Simulation summary

| formula | symmetry | functional | copper 3d occupation number per atom | occupied Cu 3d band center relative to the Fermi level [eV] | chromium 3d occupation number per atom | occupied Cr 3d band center relative to the Fermi level [eV] | fluorine 2p occupation number per atom | occupied F 2p band center relative to the Fermi level [eV] |
|---|---|---|---|---|---|---|---|---|
| Cu3CrF8 | C2 | r²SCAN+U | 9.4 | -3.52 | 3.9 | -3.83 | 5.7 | -5.69 |